## Ga2CuPt9 in P4/mmm
DFT-r2SCAN results
formation energy relative to the convex hull: 38 meV per atom
energy of cohesion: 5.39 eV per atom
density of states at the Fermi level: 0.91 per eV per atom
γ_band: 25.7 mJ/(mol K²)
crystallographic density D_x: 18.35 g/cm³
DFT+SOC formation energy: -0.301 eV per atom

## Mn8CoNi6O23F in P1
a learned potential, quasi-harmonic to first order, at constant pressure, without any electrons' part, on a structure that the potential relaxed and DFT didn't results
C_p at 300 K (MLIP): 710 J/(mol K)

## GaS in R3m
r²SCAN+rVV10 results
phonon entropy at 50 K: 5.6 J/(mol K)
phonon entropy at 100 K: 17.4 J/(mol K)
phonon entropy at 200 K: 39.8 J/(mol K)
phonon entropy at 298 K: 56.6 J/(mol K)
phonon entropy at 600 K: 89.4 J/(mol K)
phonon entropy at 1000 K: 114.4 J/(mol K)
lab value: GaS (P63/mmc): standard entropy 57.7 J/(mol K) (298.15 K)

## amorphous Mo–Ta–Si (52 at.% Mo, 26 at.% Ta and 22 at.% Si)
DFT-r2SCAN results
remark: a learned potential made the glass
density of states at the Fermi level: 0.64 per eV per atom
unrenormalised electronic heat capacity coefficient: 1.8 ×10⁻⁴ k_B/K per atom